Calculated properties

formula; space group; theory; calculated direct gap Eg^dir [eV]; calculated band gap including spin-orbit coupling [eV]
Rb4HgSe3; #9; HSE06 hybrid DFT; 2.49; 2.42